{"compound": "1L-MoS2 supported on Mg(0001)", "method": "r2SCAN+rVV10", "unrelaxed work of adhesion [J/m²]": 0.646, "height of the monolayer above the substrate surface [Å]": 2.654, "work function Φ of the contact [eV]": 3.953, "ΔE_vac on adding the sheet [eV]": 0.702}
{"compound": "AlCrTaO6", "space_group": "P42nm, tetragonal", "method": "r2SCAN+U", "atomic volume [Å3/atom]": 10.0}
{"compound": "YMg2Pd3", "space_group": "P4/mmm, tetragonal", "method": "DFT-r2SCAN", "partial DOS of Y 4d states at EF per eV and Y atom": 0.65, "partial DOS of Pd 4d states at EF per eV and Pd atom": 0.17}
{"compound": "Li13Cd3", "space_group": "Amm2, orthorhombic", "method": "DFT-r2SCAN", "interband imaginary permittivity ε″ at 3 eV": 3.3, "interband imaginary permittivity ε″ at 5 eV": 1.5}
{"compound": "beta-barium hydroxide", "method": "r2SCAN shifted to the HSE06 gap", "refractive index n (λ → ∞)": 1.70, "ε_inf": 2.90, "refractive index n (λ = 589 nm)": 1.72, "static electronic birefringence": 0.009, "Δn(589 nm)": 0.010, "Vd": 55}
{"compound": "BaGe7P12", "space_group": "R-3, rhombohedral", "system": "electrons", "method": "HSE06+SOC", "thermoelectric power (TEP) at 300 K with doping of 1e+18 per cubic centimetre [μV K⁻¹]": -648, "thermoelectric power (TEP) at 300 K with doping of 1e+19 per cubic centimetre [μV K⁻¹]": -450, "thermoelectric power (TEP) at 300 K with doping of 1e+20 per cubic centimetre [μV K⁻¹]": -256, "thermoelectric power (TEP) at 300 K with doping of 1e+21 per cubic centimetre [μV K⁻¹]": -77}
{"compound": "C6H6N2O8U", "space_group": "Pc, monoclinic", "method": "r2SCAN+rVV10", "remark": "without LO-TO splitting", "highest optical phonon frequency at Γ [1/cm]": 3516}
{"compound": "Ga2ZrF6", "space_group": "C2/m, monoclinic", "method": "r2SCAN+rVV10 shifted to the HSE06 gap", "n (E ∥ c, λ = 589 nm)": 1.72, "refractive index for 589 nm light polarised parallel to the b-axis": 1.91, "real part of the refractive index for E ∥ a at 589 nm": 2.21}
{"compound": "V4Fe3Ru", "space_group": "P4/mmm, tetragonal", "method": "DFT-r2SCAN", "partial DOS of V 3d states at EF per eV and V atom": 1.14, "partial DOS of Fe 3d states at EF per eV and Fe atom": 0.50, "partial DOS of Ru 4d states at EF per eV and Ru atom": 0.33}
{"compound": "Tl2CuF8", "space_group": "C2/m, monoclinic", "method": "DFT-r2SCAN", "energy above hull (E_hull) [meV/atom]": 20, "cohesive energy of the solid [eV atom⁻¹]": 3.31, "crystallographic density Dx [g/cm^3]": 7.19, "DFT+SOC formation energy [eV atom⁻¹]": -1.913}
{"compound": "ScSnTe3", "space_group": "P21/m, monoclinic", "method": "r2SCAN+rVV10", "reflectance dip wavelength [nm]": 690, "reflectivity at the dip [%]": 37}
{"compound": "Co(PF6)2", "space_group": "P-1", "method": "r2SCAN+U+rVV10 shifted to the HSE06 gap", "direct absorption onset at α = 1 μm⁻¹ [eV]": 6.62, "calculated excess of the optical onset over the energy gap [eV]": 1.28, "direct absorption onset at α = 10 μm⁻¹ [eV]": 9.03, "coefficient of direct absorption for 589 nm light [per μm]": 0.00, "ideal solar conversion efficiency of a 0.5 micron thick PV cell without phonon-assisted absorption [%]": 0.0}
{"compound": "LiTlPu2Te4", "space_group": "Cm, monoclinic", "method": "r2SCAN+rVV10", "number of 6s electrons per thallium atom in filled states": 1.9, "Tl 6s-band center vs. VBM (occupied states) [eV]": -4.54, "number of 6p electrons per thallium atom in filled states": 1.0, "number of 6d electrons per plutonium atom in filled states": 2.1, "number of 5f electrons per plutonium atom in filled states": 5.4, "Pu 5f-band center vs. VBM (occupied states) [eV]": -0.70}
{"compound": "KNa2MnBr6", "space_group": "P1, triclinic", "method": "r2SCAN+U+rVV10", "energy above hull (E_hull) [meV/atom]": 95, "crystallographic density Dx [g/cm^3]": 3.43}
{"compound": "Sr3Si2P4", "space_group": "C2/c", "method": "r2SCAN+rVV10", "hydrostatic pressure coefficient of the energy gap [meV/GPa]": -32.7, "calculated band-gap deformation potential dE_g/d ln V [eV]": 1.76, "calculated logarithmic volume derivative of the minimum direct bandgap [eV]": 2.75, "bulk modulus of elasticity [GPa]": 53.6}
{"compound": "BaSrAu3", "space_group": "Cmcm, orthorhombic", "method": "DFT-r2SCAN", "reflectance dip wavelength [nm]": 490, "reflectivity at the dip [%]": 36}
{"compound": "C3H9N9O", "space_group": "P21, monoclinic", "method": "r2SCAN+rVV10", "first-neighbor distance r(H–N) [Å]": 1.01, "first-neighbor distance r(C–O) [Å]": 1.24, "N–N nearest-neighbor distance [Å]": 1.30, "first-neighbor distance r(C–N) [Å]": 1.32}
{"compound": "NiCoO3", "space_group": "P-1", "method": "r2SCAN+U shifted to the HSE06 gap", "index of refraction at 589 nm along a principal axis tilted 45° from a": 3.47, "index of refraction at 589 nm along a principal axis tilted 48° from a": 4.16, "RI at 589 nm (21° from the c axis)": 4.69}
{"compound": "Cu2CdO4", "space_group": "I41/a, tetragonal", "method": "r2SCAN, averaged at 300 K, over all directions", "average hole effective mass [mₑ]": 3.55}
{"compound": "BaAuScTe3", "space_group": "P21/m, monoclinic", "method": "r2SCAN+rVV10", "effective hole mass parallel to b [mₑ]": 0.16, "hole effective mass at 15° from [101] [mₑ]": 0.72, "hole effective mass at 7° from [10−1] [mₑ]": 1.6}
{"compound": "Eu2Cu2In", "space_group": "Immm, orthorhombic", "method": "DFT-PBEsol", "lowest zone-centre optic mode frequency (negative when imaginary) [1/cm]": 86.36}
{"compound": "ordered Cs0.25K0.75ZnCl3", "space_group": "R32, rhombohedral", "method": "r2SCAN+rVV10", "energy above hull (E_hull) [meV/atom]": 125, "cohesive energy of the solid [eV atom⁻¹]": 3.00, "crystallographic density Dx [g/cm^3]": 2.23}
{"compound": "Ta3AlC2(0001) on a ZnSe(111)A substrate", "method": "r2SCAN+rVV10", "minimum atom–atom distance between film and substrate [Å]": 2.58, "interface dipole Δ [eV]": 1.52}
{"compound": "MgGa2SiN4", "space_group": "Pmn21, orthorhombic", "method": "DD-RSH-CAM with spin-orbit coupling", "calculated lowest direct band-to-band transition energy minus band gap in DD-RSH-CAM [eV]": 0.09}